DFT results

ZrRhAl2 (Cmcm)
functional: r2SCAN meta-GGA
total spin moment: 0.00 μB per formula unit

Co10Ni5Pt (Immm)
functional: N12
remark: another spin order may be lower
total spin moment: 19.35 μB per formula unit

Rb3La2V3O12 (C2/c)
functional: r2SCAN meta-GGA
total spin moment: 0.00 μB per formula unit

Ni3Cs4O7 (C2, #5)
functional: r²SCAN+U
remark: the magnetic order is undecided
total spin moment: 2.00 μB per formula unit

VRbBr3 (P6_3/mmc, #194)
functional: r2SCAN meta-GGA
total spin moment: 0.00 μB per formula unit

GaInMn2La6S14 (P3, #143)
functional: HSE06 hybrid DFT
remark: not the ground state
total spin moment: 10.00 μB per formula unit

Hf3Te2 (I4/mmm)
functional: r²SCAN+rVV10
total spin moment: 0.00 μB per formula unit

Si2BP (I-42d)
functional: HSEsol
total spin moment: 0.00 μB per formula unit

NiPt2Ir (Pmmm, #47)
functional: DFT (PBEsol)
total spin moment: 0.29 μB per formula unit

Ti2Cr2CN3 (I4/mmm, #139)
functional: r2SCAN meta-GGA
total spin moment: 0.00 μB per formula unit

Al2Sr3O6 (P2_1, #4)
functional: r²SCAN+rVV10
total spin moment: 0.00 μB per formula unit

ZnCdSe2 (P3m1, #156)
functional: r2SCAN meta-GGA
total spin moment: 0.00 μB per formula unit

CrTi4N5 (I4/mmm, #139)
functional: r2SCAN meta-GGA
total spin moment: 2.44 μB per formula unit

YPI (C2/m)
functional: rev-vdW-DF2
total spin moment: 0.00 μB per formula unit

TiZnCu2Se4 (P-42m, #111)
functional: r2SCAN meta-GGA
total spin moment: 0.00 μB per formula unit

HgAgLaSrO4 (P2/m, #10)
functional: r2SCAN meta-GGA
total spin moment: 0.00 μB per formula unit

GaFeCsF6 (P312, #149)
functional: r²SCAN+rVV10
remark: another spin order may be lower
total spin moment: 4.00 μB per formula unit

Co2Cs2O5 (C2/m, #12)
functional: r²SCAN+U
total spin moment: 6.00 μB per formula unit

Au3YS3 (Im-3, #204)
functional: r²SCAN+rVV10
total spin moment: 0.00 μB per formula unit

CoWP2 (P6_3/mmc, #194)
functional: r2SCAN meta-GGA
total spin moment: 0.00 μB per formula unit

InPd4Co (Cmmm, #65)
functional: vdW-DF-cx
remark: another spin order may be lower
total spin moment: 2.23 μB per formula unit

VSb4O12 (P1, #1)
functional: r²SCAN+U
remark: the magnetic order is undecided
total spin moment: 1.00 μB per formula unit

BaRh2Si9 (C2/c)
functional: r2SCAN meta-GGA
total spin moment: 0.00 μB per formula unit

TiLi2F6 (P4_2/mnm, #136)
functional: r²SCAN+rVV10
total spin moment: 0.00 μB per formula unit

NbTa2VS8 (Pmmm, #47)
functional: DFT (PBEsol)
remark: another spin order may be lower
total spin moment: 0.99 μB per formula unit

NiGdGe (Pnma, #62)
functional: r2SCAN meta-GGA
total spin moment: 0.00 μB per formula unit

Mo3Mg2O8 (P6_3mc, #186)
functional: r²SCAN+U
total spin moment: 0.00 μB per formula unit

YMgNi2Sn2 (P-3m1)
functional: DFT (PBEsol)
total spin moment: 0.00 μB per formula unit

Mn2FeCoSb4 (P2/m)
functional: DFT (PBE)
total spin moment: 7.35 μB per formula unit

AuLaS (Cmcm, #63)
functional: r²SCAN+rVV10
total spin moment: 0.00 μB per formula unit

UO (Fm-3m)
functional: AM05
total spin moment: 1.79 μB per formula unit

CdCu2GeTe2S2 (C2, #5)
functional: r2SCAN meta-GGA
total spin moment: 0.00 μB per formula unit